formula, symmetry, system, functional, remark, result
AgSn2Br5, C2/c, -, optB88-vdW, doubtful: it includes the strain energy of another functional's geometry, E_form -0.94 eV per atom
orthorhombic NbTa2O7F, "Cmmm, No. 65", -, r2SCAN meta-GGA, -, bulk modulus 250 GPa
triclinic Ba2Cu7As6O24, "P-1, No. 2", at T = 300 K, r2SCAN meta-GGA, -, lattice component of thermal conductivity (κ_l) 1.9 W/mK; κ_lat without phonon-isotope scattering 1.9 W/mK; lattice thermal conductivity including grain-boundary scattering (100 nm grains) 1.5 W/mK; lattice thermal diffusivity α_L 0.78 mm²/s; C_V per unit volume 2.42 MJ/(m³ K); anharmonic phonon line width in % of frequency (heat-capacity-weighted average) 3.0
trigonal Ta2ZrSiC4, "P3m1, No. 156", -, DFT (PBEsol), -, "near-Fermi-level density of states (DOS, window half-width ≈ 0.4 eV) 0.446 states/eV per atom"
monoclinic In3Y2LaTe6, "C2/m, No. 12", at T = 300 K, r²SCAN+rVV10, -, lattice component of thermal conductivity (κ_l) 1.0 W/mK; κ_lat without phonon-isotope scattering 1.0 W/mK; lattice thermal conductivity including grain-boundary scattering (100 nm grains) 0.81 W/mK; lattice thermal diffusivity α_L 0.84 mm²/s; C_V per unit volume 1.19 MJ/(m³ K); anharmonic phonon line width in % of frequency (heat-capacity-weighted average) 3.6
tetragonal Ag3Ca2Ba, "P4/mmm, No. 123", -, r2SCAN meta-GGA, -, "ε″ (interband, 3 eV) 5.6; ε″ (interband, 5 eV) 3.3"
monoclinic TcO3F, "P21/c, No. 14", -, r²SCAN+rVV10, -, heat capacity per unit mass at constant volume and 298 K 0.549 J/g·K
Sr2InTaO6, C2/m, holes, r²SCAN with spin–orbit coupling, -, Seebeck coefficient α for a doping density of 1e+18/cm³ at 600 K 833 μV K⁻¹; Seebeck coefficient α for a doping density of 1e+19/cm³ at 600 K 635 μV K⁻¹; Seebeck coefficient α for a doping density of 1e+20/cm³ at 600 K 437 μV K⁻¹; Seebeck coefficient α for a doping density of 1e+21/cm³ at 600 K 242 μV K⁻¹
monoclinic InCa2F7, "P21/c, No. 14", -, r2SCAN meta-GGA, -, average partial charge on calcium by Bader partitioning 1.72 e; average partial charge on indium by Bader partitioning 2.20 e; average partial charge on fluorine by Bader partitioning -0.80 e
rhombohedral ZnPtIr2Sc4, "R-3m, No. 166", -, r2SCAN meta-GGA, -, bulk modulus 145 GPa
hexagonal Sn3AgCe5, "P63/mcm, No. 193", 119Sn Mössbauer spectrum, r2SCAN meta-GGA, -, δ(Sn) relative to CaSnO3 or SnO2 1.89 mm/s
tetragonal Pd2YSr, "P4/mmm, No. 123", -, r2SCAN meta-GGA, -, bulk modulus 61 GPa